First-principles data

Cu6SnWSe4S4 [Imm2], (010) plane strained biaxially by +2.4% by PET-OMat-S (machine-learned potential) -> softest optical mode frequency at q = 0 (negative if unstable) 49.37 1/cm
PbFCl-type cerium oxychloride [P4/nmm] by LDA -> electronic density of states near the Fermi level (within about 0.2 eV) 3.217 states/eV per atom, electron spin polarization in an energy window around E_F 97.78 %, maximum local spin moment 0.911 μ_B
ordered AlSb0.25As0.75 [P-43m] by HSEsol, of the electrons alone, at long wavelengths -> optical anisotropy Δn 0.000, real part of the refractive index 2.961
Ba3Fe2TiO8 [Ama2] by r2SCAN+U shifted to the HSE06 gap -> refractive index extrapolated to infinite wavelength 2.14, clamped-ion dielectric permittivity ε(∞) 4.56, n at 589 nm 2.22, double refraction at long wavelengths 0.026, birefringence value (Δn) at λ = 589 nm 0.034, Abbe value 16
PdPtBe2 [Fm-3m] by r²SCAN -> density 11.81 g/cm³, E_hull (compound itself excluded from the hull) -8 meV/atom, E_coh 5.03 eV per atom, D(E_F) 0.33 per eV per atom
In6IrSe2S [P1] by r2SCAN+rVV10 -> Fermi-level DOS projected onto In 5s orbitals (per eV per In atom) 0.11, Fermi-level DOS projected onto In 5p orbitals (per eV per In atom) 0.16, Fermi-level DOS projected onto Ir 5d orbitals (per eV per Ir atom) 0.39, Fermi-level DOS projected onto Se 4p orbitals (per eV per Se atom) 0.13, Fermi-level DOS projected onto S 3p orbitals (per eV per S atom) 0.12
Li2MgSi [P-43m], B-on-Si substitution by r2SCAN with HSE06 band edges -> ε(−/0) − E_v 0.01 eV, E_c − ε(−/0) 0.49 eV
CdZn4Te4S [Imm2], vanadium-on-Zn substitution, 4d position, fractional coordinates 0, 0.41, 0.05, optimal growth conditions for forming this defect by r2SCAN+rVV10 with HSE06 band edges (remark: further charges may be stable) -> E_f(q = +1, E_F = E_VBM) 0.62 eV, E_f(q = 0, E_F = E_VBM) 1.48 eV, E_f(q = -1, E_F = E_VBM) 3.50 eV, E_f(q = -2, E_F = E_VBM) 5.90 eV
V4ZnGeC2 [P-6m2] by r²SCAN -> ρλ product along the least favorable axis 33.9 ×10⁻¹⁶ Ω m²
Ca2ScIr4Ge3 [P-4m2] by r²SCAN -> unscreened Drude plasma energy 3.24 eV, lowest of the three principal unscreened plasma energies 2.69 eV, energy of the lowest plasmon mode 15.66 eV, solar energy absorption of an opaque layer 50 %, luminous transmittance of a 10 nm thick film 29 %, width of the hyperbolic region 0.00 eV
V2FeNi5 [Pbam] by r²SCAN -> m(V) 1.19 μ_B, m(Fe) -2.47 μ_B
Sr3Pt2Ga4 [C2/m] by r²SCAN -> Fermi-level DOS projected onto Sr 4d orbitals (per eV per Sr atom) 0.40, Fermi-level DOS projected onto Pt 5d orbitals (per eV per Pt atom) 0.29, Fermi-level DOS projected onto Ga 4s orbitals (per eV per Ga atom) 0.044, Fermi-level DOS projected onto Ga 4p orbitals (per eV per Ga atom) 0.75